| Formula | Symmetry | System | Method | Computed band gap [eV] | experimental value |
|---|---|---|---|---|---|
| Ba1 Ge3 Se6 | P1 | - | HSE | 1.91 | - |
| Cl6 Cs4 Sn1 | P4/mnc | - | r2SCAN+rVV10 | 3.69 | - |
| CaSe | Fm-3m | on the lattice of PbSe | HSE06@PBE | 3.35 | unstrained CaSe (NaCl type, Fm-3m): band gap = 3.85 eV (single crystal, 2 K, indirect, X conduction band to Γ valence band) |
| Cl3 Hf1 N3 Ti2 | Aea2 | - | HSE | 2.02 | - |